CrIr5 in #65, uud state by PBEsol => lattice constant a 3.792 Å, lattice parameter b 11.35 Å, lattice constant c 3.802 Å, theoretical density 20.57 g/cm³, average nearest-neighbor distance 2.638 Å
YPt2Al3 in #191 by PBEsol => electron-phonon resistivity at 300 K 24.1 uOhm cm
CsPdCl3 in #72 by r2SCAN+rVV10 => rms vibrational amplitude of cesium along a single axis at T = 0 K 0.052 Å, rms vibrational amplitude of palladium along a single axis at T = 0 K 0.047 Å, rms vibrational amplitude of chlorine along a single axis at T = 0 K 0.068 Å
Ru4Cu3NiP4 in P-43m by HSEsol => compression modulus 235 GPa
TiFeAs in #62 by r²SCAN => mean Bader basin volume V_Bader of Ti 10.5 Å³, mean Bader basin volume V_Bader of Fe 12.4 Å³, mean Bader basin volume V_Bader of As 19.5 Å³
TiAuZn2 in #216 by r²SCAN => density of states at the Fermi energy 0.47 per eV per atom
C14H18N2Ni2O14 in P-1 by r2SCAN+U+rVV10 shifted to the HSE06 gap => n∞ 1.72, electronic contribution to the dielectric constant 2.95, index of refraction n for 589 nm light 1.75, double refraction at long wavelengths 0.130, 589 nm birefringence 0.147, Abbe number 28
TiAg6Al6 in #71 by PBEsol => mean atomic volume 16.9 Å³/atom
ZnCr2SnO6 in #146 by HSE06 => computed widest gap in the density of states around EF 3.943 eV, computed HOMO-LUMO gap 3.943 eV, maximum spin magnetic moment on a single atom 2.629 Bohr magnetons
MgSi12C12 in #187 by r²SCAN => mean atomic volume 10.6 Å³/atom
Ti5Ge2As2 in #64 by r²SCAN (remark: metallic, and in good metals electrons carry most of the heat) => Pugh's ratio B/G 2.15, longitudinal sound velocity 6.06 km s⁻¹, transverse acoustic velocity 3.25 km s⁻¹, average sound velocity 3.63 km s⁻¹, θD 427 K, amorphous limit of the lattice thermal conductivity 1.1 W/(m·K)
HfSSe in P21/m by LDA (remark: doubtful: it includes the strain energy of another functional's geometry) => E_form -1.50 eV atom⁻¹